Calculated properties

Calculations on GeNiSc [Pnma, orthorhombic] with r²SCAN yield a width of the hyperbolic range of photon energy of 0.00 eV, a chroma C* of 3, a lightness L* of 73, a redness a* of 2, a yellowness b* of 2 and a least plasma energy over polarisations of 2.84 eV.
Calculations on In₄Ni₄Sr₃ [I4̄3m, cubic] with r²SCAN yield a width of the hyperbolic range of photon energy of 0.00 eV, a chroma C* of 7, a lightness L* of 77.6, a redness a* of -2, a yellowness b* of 7 and a least plasma energy over polarisations of 2.65 eV.